First-principles data

compound; symmetry; functional; result
Nb2WSi6; C222; r²SCAN; "unit cell volume (18 atoms) 254.2 Å³; volume per atom 14.12 Å³"
AlBr3; P21/c; r2SCAN-L; volume of the conventional unit cell (16 atoms) 548.8 Å³
YMg3N3; P63/mmc; r²SCAN; "volume of the unit cell 183.8 Å³; number of formula units Z 2"
CoAl3; P4/mmm; PET-OMat-S (machine-learned potential); "unit cell volume 56.91 Å³; number of formula units Z 1"